Calculated properties

r2SCAN run on CuIrSiS4 (Imma) finished: shear modulus of elasticity = 68.1 GPa, E = 171 GPa, Poisson ratio (ν) = 0.26, density = 5.88 g/cm³, bulk modulus under hydrostatic loading = 118 GPa, A_U = 0.21
r2SCAN+rVV10 run on Cu2MgGeTe4 (I-42m) finished: shear modulus of elasticity = 21.4 GPa, E = 56.5 GPa, Poisson ratio (ν) = 0.32, density = 5.44 g/cm³, bulk modulus under hydrostatic loading = 52.6 GPa, A_U = 0.80
r2SCAN run on CoRh2Pt5 (Fmmm) finished: shear modulus of elasticity = 101 GPa, E = 266 GPa, Poisson ratio (ν) = 0.32, density = 17.6 g/cm³, bulk modulus under hydrostatic loading = 240 GPa, A_U = 0.51
r2SCAN+rVV10 run on C14H16MnN2O6 (P21/c) finished: shear modulus of elasticity = 7.0 GPa, E = 18.9 GPa, Poisson ratio (ν) = 0.34, density = 1.69 g/cm³, bulk modulus under hydrostatic loading = 16.4 GPa, A_U = 1.8
r2SCAN run on Ca4MgZnIn2 (R-3m) finished: shear modulus of elasticity = 22.8 GPa, E = 56.3 GPa, Poisson ratio (ν) = 0.24, density = 3.59 g/cm³, bulk modulus under hydrostatic loading = 35.5 GPa, A_U = 2.3
r2SCAN run on SrCaSn (P21/m) finished: shear modulus of elasticity = 22.5 GPa, E = 54.7 GPa, Poisson ratio (ν) = 0.22, density = 3.87 g/cm³, bulk modulus under hydrostatic loading = 32.2 GPa, A_U = 0.12
r2SCAN run on RuRh4 (R-3m) finished: shear modulus of elasticity = 174 GPa, E = 436 GPa, Poisson ratio (ν) = 0.25, density = 12.5 g/cm³, bulk modulus under hydrostatic loading = 293 GPa, A_U = 0.30
r2SCAN run on CaSc2Au4Al (R-3m) finished: shear modulus of elasticity = 29.7 GPa, E = 78.4 GPa, Poisson ratio (ν) = 0.32, density = 9.95 g/cm³, bulk modulus under hydrostatic loading = 64.4 GPa, A_U = 1.3
r2SCAN run on C40 tantalum digermanide finished: shear modulus of elasticity = 117 GPa, E = 284 GPa
r2SCAN run on ZrPtIn (P-62m) finished: shear modulus of elasticity = 65.8 GPa, E = 173 GPa, Poisson ratio (ν) = 0.31, density = 11.3 g/cm³, bulk modulus under hydrostatic loading = 152 GPa, A_U = 0.30
r2SCAN run on 51R-carborundum finished: shear modulus of elasticity = 202 GPa, E = 468 GPa, Poisson ratio (ν) = 0.16, density = 3.22 g/cm³, bulk modulus under hydrostatic loading = 228 GPa, A_U = 0.12 [measured: density = 3.218 g/cm³ (51R, 300 K); SiC (phase not stated): bulk modulus = 226.5 GPa (ceramic, hot-pressed with AlN sintering aid, ultrasonic); SiC (α, P63mc): shear modulus = 197 GPa, Young's modulus = 450 GPa (pressureless-sintered dense commercial ceramic), Poisson's ratio = 0.19 (ceramic)]
r2SCAN run on Al4Sb2O9 (Pbam) finished: shear modulus of elasticity = 80.6 GPa, E = 199 GPa, Poisson ratio (ν) = 0.23, density = 4.68 g/cm³, bulk modulus under hydrostatic loading = 124 GPa, A_U = 0.31
r2SCAN run on La4Cu3Si (Pm) finished: shear modulus of elasticity = 13 GPa, E = 37 GPa
r2SCAN run on V6FeSi (Pm-3) finished: shear modulus of elasticity = 102 GPa, E = 261 GPa, Poisson ratio (ν) = 0.27, density = 6.42 g/cm³, bulk modulus under hydrostatic loading = 192 GPa, A_U = 0.14
r2SCAN run on Zr2Cr3Fe (Amm2) finished: shear modulus of elasticity = 48.7 GPa, E = 123 GPa, Poisson ratio (ν) = 0.26, density = 6.76 g/cm³, bulk modulus under hydrostatic loading = 85.2 GPa, A_U = 0.31
r2SCAN run on Tl2U3O8(IO3)4 (P-1) finished: shear modulus of elasticity = 15.4 GPa, E = 37.9 GPa, Poisson ratio (ν) = 0.23, density = 6.49 g/cm³, bulk modulus under hydrostatic loading = 21.2 GPa, A_U = 1.9